Simulation summary

| Crystal | Space group | System | Theory | Result |
|---|---|---|---|---|
| PdGe (palladium monogermanide) | P213, cubic | - | DFT (r2SCAN) | softest optical mode frequency at q = 0 (negative if unstable) 62.23 cm^-1 |
| MgAg2GeS4 | I-42m, tetragonal | - | hybrid DFT (HSE06) | softest optical mode frequency at q = 0 (negative if unstable) 54.63 cm^-1 |
| TiPSe | Immm | on the lattice of ZrPSe | DFT (r2SCAN) | softest optical mode frequency at q = 0 (negative if unstable) 113.5 cm^-1 |
| ZrTiTa4Mo6 | C2/m, monoclinic | under an applied pressure of 5 GPa | PET-OMat-S (machine-learned potential) | softest optical mode frequency at q = 0 (negative if unstable) 106.2 cm^-1 |
| Tl2SnZn2Te4 | C2/m, monoclinic | - | hybrid DFT (HSE06) | softest optical mode frequency at q = 0 (negative if unstable) 24.25 cm^-1 |
| Cu2GeSTe2 | Imm2 | +1.5% uniaxial strain along [001] | DFT (PBEsol) | softest optical mode frequency at q = 0 (negative if unstable) 51.22 cm^-1 |
| IrGe2 | P6/mmm, hexagonal | - | DFT (PBEsol) | softest optical mode frequency at q = 0 (negative if unstable) -103.8 cm^-1 |
| Y4InTe2S | I4/mmm, tetragonal | - | PET-OMat-S (machine-learned potential) | softest optical mode frequency at q = 0 (negative if unstable) 46.68 cm^-1 |
| YTlS2 | R-3m, rhombohedral | - | DFT (PBEsol) | softest optical mode frequency at q = 0 (negative if unstable) 50.02 cm^-1; average electronic part of the relative permittivity 7.607; long-wavelength index of refraction (isotropic average) 2.758; birefringence (ne − no) 0.135 |
| Co2HfSi2 | I4/mmm, tetragonal | +1.5% biaxial strain in (100), no Poisson relaxation | DFT (PBEsol) | softest optical mode frequency at q = 0 (negative if unstable) 133.2 cm^-1 |
| LaNiBi | F-43m | +3.6% shear strain between [001] and [110] | hybrid DFT (HSE06) | softest optical mode frequency at q = 0 (negative if unstable) 104.7 cm^-1 |
| V3WSi2 | Fmm2, orthorhombic | - | PET-OMAD-S (machine-learned potential) | softest optical mode frequency at q = 0 (negative if unstable) 149.4 cm^-1 |